Q: What does r2SCAN+U give for V2Si4O13 [C2, no. 5]?
A: The unit-cell volume (38 atoms) is 588.2 Å³.

Task: estimate the r²SCAN result for Ti2MnFeRuCu [P4mm].
Answer: unit-cell volume 325.4 Å³ and number of formula units Z 4

Task: estimate the optB88-vdW result for ThCr2Si2-type LaCo2Si2 [I4/mmm, no. 139].
Answer: unit-cell volume 163.3 Å³ and number of atoms in the cell 10

Task: estimate the r²SCAN result for CaMg5In2 [Immm, no. 71].
Answer: unit cell volume (16 atoms) 392.5 Å³ and volume per atom 24.53 Å³

Q: What does r²SCAN give for LiMgSi3As5 [Pna21, no. 33]?
A: The volume of the conventional unit cell is 894.4 Å³ and the number of atoms in the cell is 40.

Task: estimate the PBE result for ScAlO3 [I4/mcm].
Answer: unit-cell volume 191.3 Å³ and number of formula units Z 4

Q: What does MACE-MPA-0 (machine-learned potential) give for Cu2CdGeS2Te2 [C2, no. 5]?
A: The conventional cell volume is 396.9 Å³ and the number of atoms in the cell is 16.

Q: What does r²SCAN give for U2BN [R-3m, no. 166]?
A: The unit cell volume (hexagonal axes, 24 atoms) is 342.0 Å³.

Q: What does rigid-ion Morse (force field) give for cuprous oxide [Fd-3m, no. 227]?
A: The unit cell volume (24 atoms) is 627.6 Å³.

Task: estimate the r²SCAN result for Y3Co2Zn [P4/mmm].
Answer: cell volume (6 atoms) 124.0 Å³

Q: What does r²SCAN give for La2Au3Ga [Imm2, no. 44]?
A: The volume of the conventional unit cell is 298.4 Å³, the number of atoms in the cell is 12 and the volume per atom is 24.87 Å³.

Q: What does mBEEF give for Al3B5P5As3 [P3m1]?
A: The volume of the conventional unit cell is 246.9 Å³ and the number of formula units Z is 1.

Task: estimate the r²SCAN result for RbGa3Ge3Te2 [Amm2].
Answer: unit cell volume (18 atoms) 506.2 Å³ and volume per atom 28.12 Å³

Task: estimate the r²SCAN result for Ho2Mo3Si4 [P21/c, no. 14].
Answer: unit cell volume 298.4 Å³, number of formula units Z 2 and volume per atom 16.58 Å³

Q: What does HSE06 give for MgVO2 [I41/amd, no. 141]?
A: The unit cell volume is 154.1 Å³ and the number of atoms in the cell is 16.

Task: estimate the PBEsol result for HfNiP [P63/mmc, no. 194].
Answer: unit cell volume 84.59 Å³ and number of formula units Z 2

Task: estimate the r²SCAN result for ordered Ti0.5Zr1.5Pd [P4mm, no. 99].
Answer: volume of the conventional unit cell (6 atoms) 114.1 Å³

Q: What does SCAN+rVV10 give for Ba2CuInO3S [P4/nmm, no. 129] (remark: doubtful: the cell isn't fully relaxed)?
A: The volume of the unit cell is 280.7 Å³ and the number of formula units Z is 2.

Task: estimate the PBE result for ordered Sc0.5In0.5N [R3m, no. 160].
Answer: cell volume V (hexagonal axes) 182.7 Å³ and number of atoms in the cell 12

Task: estimate the PBEsol result for lithium hydride [Fm-3m, no. 225].
Answer: cell volume 64.09 Å³ and number of atoms in the cell 8

Task: estimate the r2SCAN+rVV10 result for Mn2TeSe3 [Pm, no. 6].
Answer: conventional cell volume 133.1 Å³ and number of formula units Z 1

Q: What does MACE-MPA-0 (machine-learned potential) give for CaCdZn2 [P21/m, no. 11]?
A: The cell volume V (8 atoms) is 171.6 Å³.

Q: What does r2SCAN+rVV10 give for GaAsTe2 [R-3m, no. 166]?
A: The unit cell volume (hexagonal axes, Z = 3) is 306.8 Å³ and the volume per atom is 25.57 Å³.

Task: estimate the LDA result for VAl [P21/m, no. 11].
Answer: unit cell volume 54.22 Å³, number of atoms in the cell 4 and volume per atom 13.56 Å³